Computed values

## orthorhombic TiGa2 (space group Cmmm)
r2SCAN meta-GGA results
permittivity at 633 nm (ε1): 6.3
permittivity at 633 nm (ε2): 23

## LaInBi2 (space group P4/mmm)
r2SCAN+rVV10 results
permittivity at 633 nm (ε1): -4.1
permittivity at 633 nm (ε2): 14

## tetragonal Rh2CrGa (space group P4/mmm)
r2SCAN meta-GGA results
permittivity at 633 nm (ε1): 2.9
permittivity at 633 nm (ε2): 21

## tetragonal Ba2Au4Sn3Ge (space group P-4m2)
r2SCAN meta-GGA results
permittivity at 633 nm (ε1): -4.8
permittivity at 633 nm (ε2): 15

## orthorhombic Pd2Cu2P (space group Ccc2)
r2SCAN meta-GGA results
permittivity at 633 nm (ε1): 6.3
permittivity at 633 nm (ε2): 18

## tetragonal MoRhPt2 (space group I-4m2)
r2SCAN meta-GGA results
permittivity at 633 nm (ε1): -5.1
permittivity at 633 nm (ε2): 63

## monoclinic PdPt2In2 (space group C2/c)
r2SCAN meta-GGA results
permittivity at 633 nm (ε1): -6.4
permittivity at 633 nm (ε2): 15

## Ba2Ag2Zn15 (space group R-3m)
r2SCAN meta-GGA results
permittivity at 633 nm (ε1): -14
permittivity at 633 nm (ε2): 26

## orthorhombic TiP2 (space group Pnma)
r2SCAN meta-GGA results
permittivity at 633 nm (ε1): 18
permittivity at 633 nm (ε2): 20

## cubic Cu4InAl (space group F-43m)
r2SCAN meta-GGA results
permittivity at 633 nm (ε1): -23
permittivity at 633 nm (ε2): 30

## Ba3Pt7Sn2 (space group R-3m)
r2SCAN meta-GGA results
permittivity at 633 nm (ε1): -5.0
permittivity at 633 nm (ε2): 17

## rhombohedral Sr2Pd6Si (space group R-3m)
r2SCAN meta-GGA results
permittivity at 633 nm (ε1): -2.0
permittivity at 633 nm (ε2): 17

## Nb2VGe2 (space group P4/mbm)
r2SCAN meta-GGA results
permittivity at 633 nm (ε1): 0.12
permittivity at 633 nm (ε2): 21

## tetragonal Ru2WAl (space group P4/mmm)
r2SCAN meta-GGA results
permittivity at 633 nm (ε1): 6.6
permittivity at 633 nm (ε2): 28

## monoclinic ScZr6Rh2 (space group C2/m)
r2SCAN meta-GGA results
permittivity at 633 nm (ε1): -3.7
permittivity at 633 nm (ε2): 24

## YNiRh2Ga4 (space group R-3m)
r2SCAN meta-GGA results
permittivity at 633 nm (ε1): -3.9
permittivity at 633 nm (ε2): 15

## orthorhombic SrPdSnSb (space group Cmcm)
r2SCAN+rVV10 results
permittivity at 633 nm (ε1): -4.6
permittivity at 633 nm (ε2): 17

## orthorhombic MgRhIr2 (space group Imm2)
r2SCAN meta-GGA results
permittivity at 633 nm (ε1): -8.1
permittivity at 633 nm (ε2): 34

## tetragonal Pt7ZnSi2 (space group I4/mmm)
r2SCAN meta-GGA results
permittivity at 633 nm (ε1): -5.4
permittivity at 633 nm (ε2): 28

## hexagonal HfCo2Ga3 (space group P6/mmm)
r2SCAN meta-GGA results
permittivity at 633 nm (ε1): 0.17
permittivity at 633 nm (ε2): 18

## Zr2FeCo (space group P4/mmm)
r2SCAN meta-GGA results
permittivity at 633 nm (ε1): 7.0
permittivity at 633 nm (ε2): 22

## Zr3TiC2Sb2 (space group P3m1)
r2SCAN meta-GGA results
permittivity at 633 nm (ε1): -2.5
permittivity at 633 nm (ε2): 17

## orthorhombic CuIn (space group Cmcm)
r2SCAN meta-GGA results
permittivity at 633 nm (ε1): -11
permittivity at 633 nm (ε2): 18

## tetragonal V3MnRu2 (space group P4/mmm)
r2SCAN meta-GGA results
permittivity at 633 nm (ε1): 7.8
permittivity at 633 nm (ε2): 31